perrierite-type Sr4Ti5Si4O22 in C2/m by DFT-r2SCAN → elastic constant (C11) 171 GPa, elastic constant (C12) 93.5 GPa, elastic constant (C13) 118 GPa, elastic constant (C22) 301 GPa, elastic constant (C23) 67.9 GPa, elastic constant (C33) 256 GPa
La5TeS4 in Immm by r2SCAN+rVV10 → elastic constant (C44) 19.6 GPa, elastic constant (C55) 86.2 GPa, elastic constant (C66) 19.8 GPa
Ti2NbTe6 in C2/m by r2SCAN+rVV10 → elastic constant (C11) 38.9 GPa, elastic constant (C12) 15.0 GPa, elastic constant (C13) 27.4 GPa, elastic constant (C22) 85.9 GPa, elastic constant (C23) 16.0 GPa, elastic constant (C33) 49.7 GPa
lanthanum(III) tungstate in C2/c by DFT-r2SCAN → elastic constant (C44) 27.4 GPa, elastic constant (C55) 21.2 GPa, elastic constant (C66) 41.4 GPa, elastic constant (C15) -1.4 GPa, elastic constant (C25) -5.3 GPa, elastic constant (C35) 8.5 GPa